First-principles data

- tetragonal ordered ZnSe0.75Te0.25 (No. 121), neutral tellurium self-interstitial, 32-atom simulation cell, with respect to the elemental phases: PBEsol formation energy 2.8 eV
- triclinic SrCo2(PO4)2 (No. 2), neutral oxygen vacancy, 2i, frac. coords. 0.07 0.23 0.48, μ_O at the O-rich limit: r²SCAN+U formation energy 4.6 eV
- YAg4Al8 (C2/m), neutral Al vacancy (12-fold site), 26-atom cell, from the pure elements: PBEsol formation energy 0.2 eV
- FeB-type YNi, neutral nickel vacancy, Ni-rich regime: r2SCAN formation energy 1.1 eV
- rhombohedral zirconium aluminum carbide Zr2AlC (No. 166), neutral zirconium vacancy, 28-atom simulation cell, with respect to the elemental phases: HSE06 (remark: doubtful: it includes the strain energy of another functional's geometry) formation energy 5.9 eV
- orthorhombic GeS (germanium monosulfide) (No. 38), neutral hydrogen at an interstitial site, 24-site supercell, μ_Ge at the Ge-rich limit: PET-OMAD-S (machine-learned potential) (remark: doubtful: it includes the strain energy of another functional's geometry) formation energy 0.4 eV
- LuPtSn (P31m), neutral Lu vacancy, 27-atom cell, from the pure elements: optB88-vdW (remark: doubtful: it includes the strain energy of another functional's geometry) formation energy 2.9 eV
- monoclinic intermetallic Hf2Zr2Co2In5 (No. 10), neutral antisite indium on the hafnium sublattice, 33-atom simulation cell, with respect to the elemental phases: SevenNet-l3i5 (machine-learned potential) formation energy 1.1 eV
- triclinic In3Al3P2Sb4 (No. 1), neutral antisite phosphorus on the aluminum sublattice (site 1 of 3), 24-atom simulation cell, with respect to the elemental phases: PET-MAD-S 1.6+D3(BJ) (machine-learned potential) formation energy 2.3 eV
- V2Mo (Fd-3m), neutral Mo vacancy, 24-atom cell, Mo-rich: PBEsol formation energy 5.4 eV
- hexagonal intermetallic Mg14CuAl (No. 187), neutral magnesium vacancy (next to 2 Cu and 10 Mg), 48-atom simulation cell, with respect to the elemental phases: HSE06 (remark: doubtful: it includes the strain energy of another functional's geometry) formation energy 0.7 eV
- tetragonal palladium gold antimonide Pd12Au3Sb (No. 123), neutral antisite antimony on the palladium sublattice (site 1 of 5), 32-atom simulation cell, with respect to the elemental phases: r2SCAN (remark: doubtful) formation energy -1.3 eV